{"compound": "rubidium hexafluoroantimonate", "space_group": "No. 148", "system": "gap: G0W0", "method": "the Bethe-Salpeter equation (on r²SCAN's bands)", "binding energy of the lowest singlet exciton by the Bethe-Salpeter equation [eV]": 3.221, "height of the first bright exciton above the lowest singlet [meV]": 828, "separation of the lowest singlet from the first that isn't dark [meV]": 634, "total oscillator strength of the first bright exciton [per nm³]": 2.09, "best-polarised oscillator strength of the first bright exciton [per nm³]": 3.1, "height of the lowest singlet exciton above the lowest triplet [meV]": 378.6}
{"compound": "Si3O4F4", "space_group": "I-42d", "method": "the Bethe-Salpeter equation (on r²SCAN's bands)", "binding energy of the lowest singlet exciton by the Bethe-Salpeter equation [eV]": 3.358, "height of the first bright exciton above the lowest singlet [meV]": 1599, "separation of the lowest singlet from the first that isn't dark [meV]": 433, "total oscillator strength of the first bright exciton [per nm³]": 0.22, "best-polarised oscillator strength of the first bright exciton [per nm³]": 0.3, "height of the lowest singlet exciton above the lowest triplet [meV]": 293.7}